First-principles data

Fm-3m HfO2(110), distorted by relaxation, on Pm-3m RuAl(110) was studied in r²SCAN+rVV10 (remark: it rests on a soft mode; an idealized interface; this method failed its lab check), where its inverse interfacial capacitance density in the static limit equals 1.0 m²/F and its extra SiO₂-equivalent thickness with electronic and lattice screening equals 0.3 Å.